Computed values

1. LaCd3 (Fm-3m): DFT-r2SCAN unit-cell volume (16 atoms) 400.3 Å³
2. platinum aluminum silicide PtAlSi (F-43m): SG4 unit-cell volume 193.4 Å³, number of atoms in the cell 12, volume per atom 16.12 Å³
3. ZnCd3Te4 (P-43m): DFT-r2SCAN conventional cell volume 267.8 Å³, number of formula units Z 1
4. rock salt stannous selenide: DFT-PBE unit cell volume 225.6 Å³, number of atoms in the cell 8
5. KGaBr4 (I41/a): r2SCAN+rVV10 volume of the conventional unit cell 782.9 Å³, number of atoms in the cell 24
6. magnesium bismuth vanadium nitride Mg2BiVN4 (I-4m2): DFT-PBEsol cell volume V 177.5 Å³, number of formula units Z 2
7. Ru-Pt compound RuPt (P-6m2): DFT-r2SCAN unit cell volume (2 atoms) 28.94 Å³
8. KLa2CuSeS3 (Cmcm): DFT-r2SCAN volume of the conventional unit cell (32 atoms) 855.4 Å³, volume per atom 26.73 Å³
9. β-NaFeO2-type zinc germanium dinitride: DFT-r2SCAN unit cell volume (Z = 4) 182.2 Å³
10. Mo-Co-Al compound MoCoAl2 (P4/mmm): DFT-PBEsol (remark: not the ground state; doubtful) unit cell volume (4 atoms) 53.19 Å³
11. Sb (P63/mmc): DFT-r2SCAN volume of the conventional unit cell 54.20 Å³, number of atoms in the cell 2
12. KBa2NH2 (R-3m): r2SCAN+rVV10 unit cell volume (hexagonal axes) 401.8 Å³, number of formula units Z 3, volume per atom 22.32 Å³
13. VNi2Ga (P4/mmm): vdW-DF-C09 unit-cell volume 46.91 Å³, number of atoms in the cell 4, volume per atom 11.73 Å³
14. FeRh2Cd (Fm-3m): DFT-r2SCAN unit cell volume (Z = 4) 236.3 Å³, volume per atom 14.77 Å³
15. Ca2Zn4Al3Ga (C222): DFT-PBEsol volume of the unit cell (20 atoms) 371.5 Å³
16. half-Heusler LaPtBi (F-43m): HISS+SOC unit cell volume (12 atoms) 329.0 Å³
17. lutetium yttrium tantalum oxide LuYTa2O8 (C2): DFT-r2SCAN volume of the unit cell 289.0 Å³, number of atoms in the cell 24
18. Ir-Bi compound IrBi2 (P21/c): DFT-r2SCAN unit cell volume 463.0 Å³, number of atoms in the cell 18
19. Rb2TeBr4I2 (I4/m): DFT-r2SCAN unit cell volume (Z = 2) 703.5 Å³
20. hafnium niobium oxide Hf3NbO8 (Amm2): WC volume of the conventional unit cell (Z = 2) 259.1 Å³
21. CuPt-ordered In2PAs: DFT-PBEsol cell volume V (hexagonal axes) 321.3 Å³, number of formula units Z 3
22. magnesium lanthanum rhodium germanide MgLaRhGe2 (I-4m2): PET-OMat-S (machine-learned potential) unit cell volume (10 atoms) 200.7 Å³
23. Ba4N2FCl (R-3m): DFT (LDA) cell volume V (hexagonal axes, 24 atoms) 565.8 Å³, volume per atom 23.58 Å³
24. In (I4/mmm): SevenNet-0 (machine-learned potential) (remark: doubtful) cell volume 55.32 Å³, number of atoms in the cell 2, volume per atom 27.66 Å³
25. Zn2SO (P-4m2): DFT-PBE unit-cell volume (4 atoms) 63.33 Å³
26. AlGe5Bi2 (C2/m): r2SCAN+rVV10 volume of the conventional unit cell (64 atoms) 1654 Å³
27. BiMg2AlMo6O24 (Pc): DFT-r2SCAN cell volume 1121 Å³, number of atoms in the cell 68
28. DyRhBi (P-62m): DFT-r2SCAN volume of the unit cell (Z = 3) 198.5 Å³, volume per atom 22.06 Å³
29. Ni2PdCuIn8 (P422): DFT-r2SCAN unit-cell volume (Z = 1) 229.7 Å³
30. mercury zinc selenide HgZnSe2 (P3m1): SevenNet-0 (machine-learned potential) unit-cell volume 108.7 Å³, number of formula units Z 1
31. La4Ni8AgPtSb6 (I-42m): SevenNet-0 (machine-learned potential) unit cell volume (40 atoms) 793.3 Å³
32. Sc-Hf-Cu compound ScHfCu4 (P4/mmm): DFT-PBEsol cell volume V (6 atoms) 87.42 Å³, volume per atom 14.57 Å³